DFT (PBEsol) run on lithium silver gallium sulfide LiAgGa2S4 (I-42m, no. 121), +2.4% (001) biaxial strain finished: wavenumber of the lowest-lying optical phonon at the Brillouin zone centre (negative if imaginary) = 60.55 1/cm
PET-OMat-S (machine-learned potential) run on ordered In0.5Al0.5P0.75Sb0.25 (R3m, no. 160) finished: wavenumber of the lowest-lying optical phonon at the Brillouin zone centre (negative if imaginary) = 41.30 1/cm
DFT-LDA run on C15b Laves phase MgCu4Sn finished: wavenumber of the lowest-lying optical phonon at the Brillouin zone centre (negative if imaginary) = 81.75 1/cm
SevenNet-0 (machine-learned potential) run on ordered Mg0.5Cd0.5O (R3m, no. 160) finished: wavenumber of the lowest-lying optical phonon at the Brillouin zone centre (negative if imaginary) = 90.51 1/cm
EAM (force field) run on intermetallic NiAu (P4/nmm, no. 129), at 4 GPa finished: wavenumber of the lowest-lying optical phonon at the Brillouin zone centre (negative if imaginary) = 82.17 1/cm
BEEF-vdW run on 1T-PdTe2 finished: wavenumber of the lowest-lying optical phonon at the Brillouin zone centre (negative if imaginary) = 61.44 1/cm
DFT (PBEsol) run on intermetallic Au3Ag (Pmm2, no. 25), at 1.5 GPa finished: wavenumber of the lowest-lying optical phonon at the Brillouin zone centre (negative if imaginary) = 48.74 1/cm
HSE06 hybrid DFT run on silver bismuth fluoride AgBiF4 (I41/amd, no. 141), (001) in-plane biaxial strain of +2.4%, no out-of-plane cell relaxation finished: wavenumber of the lowest-lying optical phonon at the Brillouin zone centre (negative if imaginary) = -98.91 1/cm